DFT results

r²SCAN+U+rVV10 predicts that TlAgMnBr6 in P312 has a mean net atomic charge of Tl from Bader analysis of 1.09 e, a mean net atomic charge of Ag from Bader analysis of 0.58 e, a mean net atomic charge of Mn from Bader analysis of 1.37 e and a mean net atomic charge of Br from Bader analysis of -0.51 e. r²SCAN+rVV10 predicts that AlZnSbTe in #160 has an rms atomic displacement of zinc per Cartesian direction at 298 K of 0.123 Å, an rms atomic displacement of aluminum per Cartesian direction at 298 K of 0.107 Å, an rms atomic displacement of antimony per Cartesian direction at 298 K of 0.101 Å and an rms atomic displacement of tellurium per Cartesian direction at 298 K of 0.103 Å.